Calculated properties

At the DFT-PBEsol level, Hf2Zr8ZnSb5 (No. 97) shows a magnetic moment per formula unit of 0.00 μB.
According to BEEF-vdW, half-Heusler MnIrSn (remark: in its own antiferromagnetic order) has a total magnetic moment of 0.00 μB per formula unit.
According to DFT-PBE, CoPd (No. 187) has a magnetic moment of 2.20 μB per formula unit.
According to r2SCAN+rVV10, rhombohedral Ba2BiSbO6 has a total spin moment per formula unit of 0.00 μB.
At the DFT-r2SCAN level, Li4PdAu3 (No. 229) shows a total spin moment of 0.00 μB per formula unit.
At the DFT-r2SCAN level, MgNiSi (No. 62) shows a net magnetic moment per formula unit of 0.00 μB.
According to r2SCAN+D4, Zr2Se3 (No. 160) (remark: the magnetic order is undecided) has a magnetic moment of 1.68 μB per formula unit.
According to DFT-HSE06, CaLaPrZn (No. 139) (remark: another spin order may be lower) has a total spin moment of 2.34 μB/formula unit.
At the DFT-PBEsol level, Cr4MnVO8 (No. 216) (remark: not the ground state) shows a magnetic moment of 18.97 μB/formula unit.
At the r2SCAN+rVV10 level, RbP4O6Br (No. 191) shows a net magnetic moment of 0.00 μB/formula unit.
According to DFT-PBEsol, magnetite (Fe3O4) (No. 227) has a total spin moment of 4.00 μB/formula unit.
According to r2SCAN+rVV10, K2AgSb (No. 194) has a total spin moment of 0.00 μB/formula unit.
According to DFT-r2SCAN, Nb5Si3H (I4/mcm) has a magnetic moment per formula unit of 0.00 μB.
According to r2SCAN+rVV10, Na3PoTe2 (No. 63) has a magnetic moment of 0.00 μB/formula unit.
At the DFT-r2SCAN level, SrIrIn2 (No. 63) shows a net magnetic moment per formula unit of 0.00 μB.
At the DFT-r2SCAN level, NaZr2(AsO4)3 (R-3c) shows a net moment of 0.00 μB per formula unit.
According to DFT-r2SCAN, Co4AlGe3 (No. 146) has a magnetic moment per formula unit of 3.00 μB.
At the DFT-r2SCAN level, CaMn2P2 (No. 164) (remark: other calculations of this phase find no net moment) shows a total spin moment per formula unit of 6.10 μB.
According to DFT-r2SCAN, GdSc3O6 (Ia-3) (remark: the magnetic order is undecided) has a total spin moment per formula unit of 7.0 μB.
At the DFT-r2SCAN level, BaYZrPdAu (No. 107) shows a net moment of 0.00 μB per formula unit.
According to DFT-PBEsol, Cu2Sb-type MnAlGe has a net moment of 1.7 μB/formula unit.
According to DFT-r2SCAN, Rb4CdO3 (R3c) has a net magnetic moment per formula unit of 0.00 μB.
At the DFT-r2SCAN level, V4Fe2N (No. 227) shows a net magnetic moment of 4.28 μB per formula unit.
At the DFT-r2SCAN level, Gd3Mg3InGa2 (No. 189) shows a net moment per formula unit of 0.00 μB.